First-principles data

At the r²SCAN+rVV10 with HSE06 band edges level, Al on Te's site in TeO2 (C2/c) (remark: further charges may be stable) shows an ε(0/1-) − Ev of 0.34 eV and an Ec − ε(0/1-) of 3.43 eV.

At the HSE06 level, a substitutional Cl impurity at the O site in scandium indium oxide ScInO3 (R-3) (remark: further charges may be stable) shows an ε(1+/1-) − Ev of 4.82 eV and an Ec − ε(1+/1-) of 0.05 eV.

At the DD-RSH-CAM level, a substitutional As impurity at the Ge site in beta-GeS2 (4e (0.34, 0.5, 0.7)) shows an ε(1+/0) − Ev of 2.43 eV, an Ec − ε(1+/0) of 1.96 eV, an ε(0/1-) − Ev of 2.90 eV and an Ec − ε(0/1-) of 1.49 eV.

According to HSE06, an O monovacancy in indium gallium oxide InGa7O12 (P-1) (2i Wyckoff site with reduced coordinates (0.06, 0.27, 0.04)) (remark: further charges may be stable) has an ε(2+/0) − Ev of 2.62 eV and an Ec − ε(2+/0) of 1.31 eV.

At the r²SCAN with HSE06 band edges level, a substitutional vanadium impurity at the Cd site in cadmium beryllium sulfide Cd4BeS5 (I-4) shows an ε(2+/1+) − Ev of 0.22 eV, an Ec − ε(2+/1+) of 2.37 eV, an ε(1+/0) − Ev of 1.89 eV and an Ec − ε(1+/0) of 0.70 eV.

At the HSE06 level, V on La's site in tetragonal LaVO4 (I41/amd) shows an ε(2+/1+) − Ev of 1.16 eV, an Ec − ε(2+/1+) of 3.43 eV, an ε(1+/0) − Ev of 2.40 eV, an Ec − ε(1+/0) of 2.18 eV, an ε(0/1-) − Ev of 3.34 eV and an Ec − ε(0/1-) of 1.25 eV.

At the r²SCAN with HSE06 band edges level, a Zn interstitial in cadmium zinc oxide CdZn4O5 (I-4m2) (remark: further charges may be stable) shows an ε(2+/1+) − Ev of 1.80 eV, an Ec − ε(2+/1+) of 0.08 eV, an ε(1+/0) − Ev of 1.86 eV and an Ec − ε(1+/0) of 0.02 eV.

At the r²SCAN with HSE06 band edges level, an interstitial H atom in mercury lead phosphide HgPbP14 (Pnma) shows an ε(1+/1-) − Ev of 1.43 eV and an Ec − ε(1+/1-) of 0.61 eV.

According to r²SCAN with HSE06 band edges, a substitutional N impurity at the Se site in magnesium beryllium selenide MgBeSe2 (I-42d) (remark: further charges may be stable) has an ε(0/1-) − Ev of 0.87 eV and an Ec − ε(0/1-) of 2.78 eV.

According to r²SCAN with HSE06 band edges, a Zn interstitial in zinc beryllium selenide Zn3BeSe4 (I-42m) has an ε(2+/1+) − Ev of 2.00 eV, an Ec − ε(2+/1+) of 0.97 eV, an ε(1+/0) − Ev of 2.07 eV and an Ec − ε(1+/0) of 0.91 eV.

At the HSE06 level, an O monovacancy in Ba(OH)Br (Pnma) (remark: further charges may be stable) shows an ε(2+/0) − Ev of 2.27 eV and an Ec − ε(2+/0) of 3.48 eV.

At the r²SCAN with HSE06 band edges level, C on O's site in ZnSeO3 (Pnma) (site 8d at 0.19 0.08 0.37) (remark: further charges may be stable) shows an ε(4+/2+) − Ev of 1.54 eV, an Ec − ε(4+/2+) of 3.64 eV, an ε(2+/0) − Ev of 2.18 eV, an Ec − ε(2+/0) of 3.00 eV, an ε(0/1-) − Ev of 2.27 eV and an Ec − ε(0/1-) of 2.90 eV.

At the HSE06 level, Cd on Ga's site next to P on N's site in wurtzite GaN (P63mc) (remark: Cd_Ga–P_N(+5) can rearrange into a lower defect; Cd_Ga–P_N(+5) may not be converged; Cd_Ga–P_N(+4) can rearrange into a lower defect; Cd_Ga–P_N(+4) may not be converged; Cd_Ga–P_N can rearrange into a lower defect) shows an ε(5+/4+) − Ev of 0.51 eV and an Ec − ε(5+/4+) of 2.69 eV.

According to HSE06, N on O's site in ZrSiO4 (I41/amd) has an ε(2+/1+) − Ev of 0.91 eV, an Ec − ε(2+/1+) of 5.53 eV, an ε(1+/0) − Ev of 1.42 eV and an Ec − ε(1+/0) of 5.03 eV.

According to r²SCAN with HSE06 band edges, a substitutional P impurity at the S site in strontium sulfide SrS3 (P-421m) (2c site (0, 0.5, 0.19)) (remark: further charges may be stable) has an ε(0/1-) − Ev of 1.09 eV and an Ec − ε(0/1-) of 1.50 eV.

According to r²SCAN+rVV10 with HSE06 band edges, a substitutional N impurity at the O site in ZrOTe (P4/nmm) has an ε(0/1-) − Ev of 0.02 eV and an Ec − ε(0/1-) of 1.27 eV.

According to HSE06, a F monovacancy in BaTe2F10 (C2/c) (frac. coords [0.17, 0.1, 0.46], Wyckoff symbol 8f) (remark: further charges may be stable) has an ε(1+/1-) − Ev of 4.03 eV and an Ec − ε(1+/1-) of 2.53 eV.

According to HSE06, a substitutional Li impurity at the Mg site in kotoite-type Mg3(BO3)2 (site at 0 0 0, multiplicity 2, Wyckoff letter a) (remark: further charges may be stable) has an ε(0/1-) − Ev of 1.00 eV and an Ec − ε(0/1-) of 6.27 eV.

At the HSE06 level, F on O's site in amorphous Si4O5N2 (mean over sites) (remark: this method failed its lab check in oxides; a learned potential made the glass; HSE06 spreads holes too much in silica) shows an ε(0/1-) − Ev of 3.68 eV and an Ec − ε(0/1-) of 1.77 eV.

According to HSE06, a substitutional Li impurity at the Ca site in two-layer pseudowollastonite (CaSiO3) (frac. coords [0.09, 0.24, 0.5], Wyckoff symbol 8f) (remark: further charges may be stable) has an ε(0/1-) − Ev of 0.85 eV and an Ec − ε(0/1-) of 5.69 eV.

At the HSE06 level, a Hf interstitial in Hf2N2S (Immm) (remark: further charges may be stable) shows an ε(1+/0) − Ev of 2.92 eV and an Ec − ε(1+/0) of 0.29 eV.

At the HSE06 level, a Cu monovacancy in copper gold selenide CuAuSe4 (P21/m) shows an ε(0/1-) − Ev of 0.03 eV and an Ec − ε(0/1-) of 0.46 eV.

At the r²SCAN with HSE06 band edges level, La on Ba's site in Ba4SrO5 (I4/m) (remark: further charges may be stable) shows an ε(1+/0) − Ev of 3.49 eV and an Ec − ε(1+/0) of 0.00 eV.

According to r²SCAN with HSE06 band edges, a S interstitial in Sc2O2S (P63/mmc) has an ε(2+/1+) − Ev of 0.52 eV, an Ec − ε(2+/1+) of 2.66 eV, an ε(1+/0) − Ev of 0.72 eV and an Ec − ε(1+/0) of 2.46 eV.

According to HSE06, a substitutional W impurity at the Sb site in Sr2ScSbO6 (P21/c) has an ε(1+/0) − Ev of 3.83 eV, an Ec − ε(1+/0) of 1.88 eV, an ε(0/1-) − Ev of 4.40 eV and an Ec − ε(0/1-) of 1.31 eV.

According to r²SCAN+rVV10 with HSE06 band edges, a Se interstitial in magnesium zinc selenide MgZnSe2 (P-4m2) (remark: further charges may be stable) has an ε(2+/1+) − Ev of 0.04 eV, an Ec − ε(2+/1+) of 2.90 eV, an ε(1+/0) − Ev of 0.30 eV, an Ec − ε(1+/0) of 2.64 eV, an ε(0/2-) − Ev of 2.82 eV and an Ec − ε(0/2-) of 0.12 eV.

At the r2SCAN level, interstitial N in amorphous ZrO2 (mean over sites) (remark: the same calculation in HSE06 failed its lab check; a learned potential made the glass) shows an ε(1+/0) − Ev of 1.65 eV, an ε(0/1-) − Ev of 1.74 eV, an ε(1-/2-) − Ev of 2.70 eV, an ε(2-/3-) − Ev of 1.77 eV, an ε(1+/1-) − Ev of 1.70 eV and an ε(1-/3-) − Ev of 2.24 eV.

According to r²SCAN with HSE06 band edges, a substitutional Al impurity at the Si site in LiGaSi2O6 (C2/c) (remark: The perfect crystal gains by a distortion that a defect or a carrier set off in another calculation, so it is probably unstable at 0 K, and these numbers are for the undistorted form) has an ε(0/1-) − Ev of 1.55 eV and an Ec − ε(0/1-) of 4.97 eV.

According to DD-RSH-CAM, an O monovacancy in normal spinel MgAl2O4 (remark: further charges may be stable) has an ε(2+/1+) − Ev of 5.01 eV, an Ec − ε(2+/1+) of 4.29 eV, an ε(1+/0) − Ev of 5.66 eV and an Ec − ε(1+/0) of 3.64 eV.

At the r2SCAN level, a defect pair of an interstitial N atom and a substitutional S impurity at the O site in baddeleyite-type HfO2 (remark: S_O–N_i(+6) may not be converged; S_O–N_i(+5) can rearrange into a lower defect; S_O–N_i(+5) may not be converged; S_O–N_i can rearrange into a lower defect; a level of S_O–N_i may be missing) shows an ε(6+/5+) − Ev of 0.03 eV.

According to HSE06, Sb vacancy in Sr3Ga3SbSi2O14 (P321) has an ε(1+/1-) − Ev of 1.75 eV, an Ec − ε(1+/1-) of 3.76 eV, an ε(1-/2-) − Ev of 2.82 eV and an Ec − ε(1-/2-) of 2.69 eV.

According to r2SCAN, a defect pair of a substitutional Hf impurity at the Si site and a substitutional Al impurity at the Si site in β-Si3N4 (remark: some electrons of Al_Si–Hf_Si(-2) may be the host's own; some electrons of Al_Si–Hf_Si(-3) may be the host's own) has an ε(2-/3-) − Ev of 4.77 eV.